Ce2UTaN6 (P21/c); r2SCAN meta-GGA; site moments (Ce): 0.45 μB; site moments (U): 0.06 μB
BiCuS2(001) [Pnma] grown on MgO(100) [Fm-3m]; r²SCAN+rVV10 with HSE06 band edges; valence offset (film less substrate): 0.59 eV; conduction offset (film less substrate): -4.90 eV